compound  space group  theory  permittivity at 633 nm (ε1)  permittivity at 633 nm (ε2)
La4AuZn3  P4/mmm  r2SCAN  -5.6  20
SnLaTe  I4/mmm  r2SCAN+rVV10  3.2  5.6